Simulation summary

Compound, Symmetry, System, Theory, Remark, Result
"a-Ge–Si–Te–Se (42 at.% Ge, 14 at.% Si, 27 at.% Te and 17 at.% Se)", -, -, r²SCAN+rVV10, a learned potential made the glass; its conductivities tend to be high, Cahill-Pohl minimum thermal conductivity at room temperature 0.37 W/mK; Cahill-Pohl lower limit to the thermal conductivity at high T 0.37 W/mK; compressional wave velocity 2.97 km/s; shear-wave velocity V_S 1.68 km/s
In2MgGeN4, I-4, -, r²SCAN+rVV10, -, B_0 154 GPa
KLiMn(CO3)(PO4), P21, -, r²SCAN+U shifted to the HSE06 gap, -, direct absorption onset at α = 1 μm⁻¹ 3.71 eV; calculated absorption onset energy minus bandgap 0.13 eV; direct absorption onset at α = 10 μm⁻¹ 3.91 eV; α_dir(589 nm) 0.00 per μm; photovoltaic efficiency limit of a 0.5 μm film from direct optical transitions 0.5 %
Co4Nb2Ta2SiGe3, I-42m, -, WC, doubtful, reciprocal of the direction-averaged inverse hole effective mass 1.164 m₀
CoPa2MoO8 (cobalt protactinium molybdenum oxide), I-4, -, r²SCAN+U, -, energy above the convex hull 15 meV atom⁻¹; calculated density 8.58 g/cc; ΔH_f (incl. SOC) -3.025 eV per atom
Ba3Zn2NpO9 (barium zinc neptunium oxide), P-3m1, -, HSE06, -, calculated single-spin-channel band gap 2.40 eV
Zn2Si2As3P, C2, "H_i defect, in the growth that favours it most", r²SCAN with HSE06 band edges, -, defect formation enthalpy with the Fermi energy at midgap 1.85 eV
tetragonal HfO2(001)/AlGaAs2(001) [zincblende (100)] stack, -, -, r²SCAN+rVV10 with HSE06 band edges, -, valence-band offset (HfO2 minus AlGaAs2) -4.37 eV; conduction-band offset (HfO2 minus AlGaAs2) 0.18 eV
Ti6Ga2N (titanium gallium nitride), I4/mmm, -, r2SCAN, -, N(E_F) 0.65 per eV per atom
RbBa2Bi2O7 (rubidium barium bismuth oxide), I4/mmm, -, r2SCAN, -, B_0 99 GPa
MoIrGa, I4mm, -, r2SCAN, -, ratio of absorption cross-section to particle volume for a small sphere suspended in water at wavelengths of 400 to 700 nm 7.8 μm²/μm³; ratio of absorption cross-section to particle volume for a small sphere suspended in water at wavelengths of 700 to 1350 nm 3.4 μm²/μm³
Ca2C3 (calcium carbide), Fdd2, -, r2SCAN, elastically unstable, elastic constant C44 -18.6 GPa; elastic constant C55 -14.0 GPa; elastic constant C66 21.7 GPa
Mg2K2Si2O7, P-31m, -, r2SCAN, without LO-TO splitting, maximum zone-center phonon frequency (no LO-TO splitting) 933 1/cm
K2NaN3H6 (001) surface, P42/m, "top layer a half layer of K, then 2 H, from the bulk band edges", r2SCAN, -, surface EA 1.37 eV
Ba6Bi2Te3O18, Immm, -, r2SCAN, -, band-gap shift per unit pressure 2.4 meV/GPa; calculated band gap volume deformation potential -0.25 eV; bulk modulus B 107 GPa
Ti2IrGa3, P63/mmc, -, r2SCAN, -, largest atomic magnetic moment 0.49 Bohr magnetons; μ_0M 0.00 T; absolute DOS spin polarization at E_F 0.00 %; ferromagnetic stabilization energy relative to the lowest competing magnetic order -32 meV per magnetic atom
La3AgMn4O12 (lanthanum silver manganese oxide), P2, -, r²SCAN+U, -, ρλ along the worst axis 33.5 ×10⁻¹⁶ Ω m²; spin polarization P of the electric current 100 %
MoPt, Pmma, -, r2SCAN, -, atomic volume 15.1 Å^3/atom
ilmenite-type CaSnO3(01-12)/RbSmO2(0001) stack, -, -, r²SCAN+rVV10 with HSE06 band edges, 4f levels left out, valence-band offset (CaSnO3 minus RbSmO2) -3.78 eV; conduction-band offset (CaSnO3 minus RbSmO2) -3.86 eV
C8H10CoN4O6S2, P-1, -, r²SCAN+rVV10, -, elastic constant C44 22.8 GPa; elastic constant C55 17.7 GPa; elastic constant C66 26.7 GPa; elastic constant C14 0.0 GPa; elastic constant C15 -7.6 GPa; elastic constant C16 -24.6 GPa
Na2Ni3(PO4)2(OH)2, C2/m, -, HSE06, -, calculated energy band gap 5.33 eV
AlSr2GeAs, P21/m, -, r²SCAN+rVV10 and r²SCAN, -, wavenumber ν̃ of the most intense IR line 276 1/cm; infrared intensity I_IR of the strongest IR-active phonon 785 km/mol; ΣI_IR 1854 km/mol; largest ω_LO among the polar modes 411 1/cm
Ag-Ga compound Ag7Ga, Fmmm, -, PBEsol, -, lowest q = 0 optical phonon frequency ν_opt (minus sign if imaginary) 57.54 1/cm
film of Cr2AlC(0001) on Si2CN4(100), -, -, r²SCAN+rVV10, this method failed a lab check: work of separation, work of separation 2.54 J m-2